DFT results

Pd2Cr (space group Fmmm) by r2SCAN meta-GGA => conventional cell volume (12 atoms) 175.1 Å³
GaCuCl4 (space group I-4) by Hartree-Fock => conventional cell volume 428.9 Å³, number of formula units Z 2, volume per atom 35.74 Å³
Ga2YLaO6 (space group Pmc21) by r2SCAN meta-GGA => conventional cell volume (20 atoms) 229.2 Å³, volume per atom 11.46 Å³
CsIn5Te8 (space group I-4) by r2SCAN meta-GGA => conventional cell volume (Z = 2) 1336 Å³
AuAgNa2F4 (space group Pm) by PET-MAD-S 1.6 (machine-learned potential) => conventional cell volume 110.5 Å³, number of formula units Z 1
GeSiO4 (space group P2) by MACE-MPA-0+D3(BJ) (machine-learned potential) => conventional cell volume 237.9 Å³, number of formula units Z 3
La5Ni2Si3 (space group Pm) by r2SCAN meta-GGA => conventional cell volume 986.4 Å³, number of atoms in the cell 40, volume per atom 24.66 Å³
LaKRb2Br6 (space group P21/c) by r2SCAN+rVV10 => conventional cell volume 765.6 Å³, number of atoms in the cell 20, volume per atom 38.28 Å³
NbCsRb2O4 (space group I-4) by r2SCAN meta-GGA => conventional cell volume 407.2 Å³, number of atoms in the cell 16, volume per atom 25.45 Å³
Ti3HfSe8 (space group P1) by MS0 => conventional cell volume (12 atoms) 259.9 Å³
AgZn6AlTe2S6 (space group Pmn21) by r2SCAN meta-GGA => conventional cell volume 707.5 Å³, number of formula units Z 2
AuLiO2 (space group I4122) by DFT (PBE) => conventional cell volume (Z = 4) 195.5 Å³, volume per atom 12.22 Å³
Al4P3As (space group R3m) by GFN1-xTB (tight binding) => conventional cell volume (hexagonal axes) 515.2 Å³, number of formula units Z 3
Pd3AgSn2Sb6 (space group R-3) by DFT (PBEsol) => conventional cell volume (hexagonal axes, Z = 3) 832.7 Å³
BaAsCl (space group Pnma) by DFT (PBE) => conventional cell volume 358.2 Å³, number of atoms in the cell 12
Cd2Rh3Sc2 (space group I4/mmm) by r2SCAN meta-GGA => conventional cell volume 239.3 Å³, number of formula units Z 2
PNO (space group Cc) by PET-OMat-S+D3(BJ) (machine-learned potential) => conventional cell volume (12 atoms) 149.2 Å³
V2MgSe3 (space group P63/mmc) by r2SCAN+rVV10 => conventional cell volume (24 atoms) 454.6 Å³, volume per atom 18.94 Å³
AcBa2KF8 (space group I-4m2) by r2SCAN meta-GGA => conventional cell volume (Z = 2) 458.4 Å³
IrNaSeS (space group P3m1) by r2SCAN+rVV10 => conventional cell volume 75.92 Å³, number of formula units Z 1
In2SbBi (space group I-42d) by r2SCAN+SOC => conventional cell volume (16 atoms) 592.0 Å³
Lu3TlK2O6 (space group C2/m) by HSE06 hybrid DFT => conventional cell volume (24 atoms) 377.5 Å³, volume per atom 15.73 Å³
LaHgBiO (space group P4/nmm) by DFT-LDA => conventional cell volume (Z = 2) 182.9 Å³
SnCuPd2 (space group Fmmm) by DFT (PBEsol) => conventional cell volume 240.6 Å³, number of atoms in the cell 16
GaTaOCl4 (space group C2) by r2SCAN+rVV10 => conventional cell volume 318.7 Å³, number of atoms in the cell 14
SnGe3STe2Se (space group P1) by SevenNet-l3i5 (machine-learned potential) => conventional cell volume 216.9 Å³, number of atoms in the cell 8
scandium orthoaluminate (space group R3c) by SevenNet-l3i5 (machine-learned potential) => conventional cell volume (hexagonal axes, 30 atoms) 301.5 Å³
Ta10K9O30 (space group P-1) by r2SCAN meta-GGA => conventional cell volume (49 atoms) 632.6 Å³
Nb3In6Si (space group C2/m) by r2SCAN meta-GGA => conventional cell volume (80 atoms) 1820 Å³, volume per atom 22.75 Å³
CoGdB4 (space group Pbam) by r2SCAN meta-GGA => conventional cell volume 232.6 Å³, number of formula units Z 4
LaBiAl2O6 (space group P4/nbm) by DFT (PBE) => conventional cell volume (Z = 2) 221.5 Å³
Mn2SrO8 (space group P-3m1) by PET-OMat-S+D3(BJ) (machine-learned potential) => conventional cell volume 175.3 Å³, number of formula units Z 1